DFT results

Task: estimate the WC result for TiTa [P21/m].
Answer: conventional cell volume 68.71 Å³ and number of formula units Z 2

Task: estimate the SevenNet-0 (machine-learned potential) result for BC8 Ge.
Answer: conventional cell volume (16 atoms) 349.9 Å³

Task: estimate the PBE result for ScInN2 [R-3m].
Answer: conventional cell volume (hexagonal axes, 12 atoms) 148.7 Å³

Q: What does PET-OMAD-S (machine-learned potential) give for In3Al3PSb5 [Pm]?
A: The conventional cell volume is 359.3 Å³ and the number of formula units Z is 1.

Q: What does r2SCAN give for ZrMn4Al8 [I4/mmm]?
A: The conventional cell volume (Z = 2) is 387.9 Å³.

Task: estimate the LDA result for CdHgTe2 [P3m1].
Answer: conventional cell volume 135.1 Å³ and number of formula units Z 1

Task: estimate the r2SCAN+rVV10 result for RhPtAg2Cd4 [P4/mmm].
Answer: conventional cell volume 137.9 Å³ and number of formula units Z 1

Q: What does OFR2 give for TaAgGa2 [P4/mmm]?
A: The conventional cell volume (Z = 1) is 63.10 Å³.

Task: estimate the r2SCAN+rVV10 result for Ag2AlCl6 [C2/c].
Answer: conventional cell volume (36 atoms) 857.5 Å³

Task: estimate the r2SCAN+rVV10 result for Mg3Rh2Cu2CdSb4 [Pm].
Answer: conventional cell volume 235.3 Å³ and number of atoms in the cell 12

Task: estimate the PBEsol result for MnFePtNi [Pmmm].
Answer: conventional cell volume 48.78 Å³ and number of atoms in the cell 4

Q: What does r2SCAN+D3(BJ) give for BaPtIn3 [I4mm]?
A: The conventional cell volume is 265.5 Å³ and the number of atoms in the cell is 10.

Q: What does r2SCAN+rVV10 give for PbSn3O8 [P-3m1]?
A: The conventional cell volume is 161.5 Å³ and the number of formula units Z is 1.

Task: estimate the r2SCAN result for Mg7Zn5O12 [P4/mmm].
Answer: conventional cell volume (Z = 1) 227.5 Å³

Task: estimate the PBEsol result for CoCuAl4 [C2/m].
Answer: conventional cell volume (Z = 2) 159.7 Å³

Q: What does r2SCAN give for Ti3Rh3Sb2As [Imm2]?
A: The conventional cell volume is 328.3 Å³, the number of atoms in the cell is 18 and the volume per atom is 18.24 Å³.

Task: estimate the r2SCAN result for CaNb2Ir2 [I4/mmm].
Answer: conventional cell volume 206.0 Å³, number of atoms in the cell 10 and volume per atom 20.60 Å³

Q: What does PET-MAD-S 1.6 (machine-learned potential) give for CdZnSe2 [R3m]?
A: The conventional cell volume (hexagonal axes, 12 atoms) is 308.3 Å³.

Task: estimate the PBEsol result for Zr4O7Te [Pmm2].
Answer: conventional cell volume (12 atoms) 168.7 Å³ and volume per atom 14.06 Å³

Q: What does r2SCAN give for CaAg2Se2 [P-3m1]?
A: The conventional cell volume (Z = 1) is 116.0 Å³ and the volume per atom is 23.19 Å³.

Q: What does HSE06 give for MnPt4Zn [P4/mmm] (remark: not the ground state)?
A: The conventional cell volume (6 atoms) is 89.16 Å³.

Q: What does PET-OMat-S (machine-learned potential) give for FeNi5 [P4/mmm]?
A: The conventional cell volume (6 atoms) is 65.40 Å³.

Task: estimate the SOGGA result for Sr2Pt3CuSn4 [P-4m2].
Answer: conventional cell volume (Z = 1) 222.6 Å³

Q: What does PBEsol give for Pd6Cu2B [Fm-3m]?
A: The conventional cell volume is 485.8 Å³ and the number of formula units Z is 4.